Calculated properties

| Compound | Space group | Theory | S_vib at 50 K [J/(mol K)] | S_vib at 100 K [J/(mol K)] | S_vib at 200 K [J/(mol K)] | S_vib at 298 K [J/(mol K)] | S_vib at 600 K [J/(mol K)] | S_vib at 1000 K [J/(mol K)] |
|---|---|---|---|---|---|---|---|---|
| Mn3CrO6 | R-3 | r²SCAN+U | 5 | 30 | 100 | 167 | 316 | 437 |
| Cd2Ge2AsP3 | C2 | DFT (r2SCAN) | 34.4 | 89.6 | 184.0 | 252.8 | 384.8 | 485.6 |
| NbVO4 | P2_1/c | r²SCAN+U | 3.6 | 18.0 | 60.0 | 100.2 | 189.6 | 262.2 |
| SrMn2(PO4)2 | R-3 | r²SCAN+U | 21 | 70 | 169 | 251 | 432 | 584 |
| Ta3Al2C | P4_132 | DFT (r2SCAN) | 9.6 | 41.4 | 103.2 | 150.0 | 244.8 | 318.6 |
| Al2GeO4(OH)2 | C2/c | DFT (r2SCAN) | 3 | 19 | 72 | 128 | 266 | 388 |
| Sr3Bi2Se6 | R-3m | r²SCAN+rVV10 | 75 | 197 | 365 | 470 | 659 | 799 |
| HoTl | Pm-3m | DFT (r2SCAN) | 27.4 | 55.6 | 88.2 | 107.8 | 142.6 | 168.0 |
| ZnCrO4 | Cmcm | DFT (r2SCAN) | 6.6 | 28.8 | 76.8 | 116.4 | 202.8 | 274.2 |
| Sr3Cr2O6 | I4/mmm | r²SCAN+U | 13 | 60 | 163 | 245 | 418 | 553 |
| Sr2CaPtO6 | P2_1/c | DFT (r2SCAN) | 20 | 67 | 160 | 235 | 390 | 513 |
| MgSeO4 | Cmce | DFT (r2SCAN) | 6.6 | 27.6 | 74.4 | 113.4 | 199.2 | 270.6 |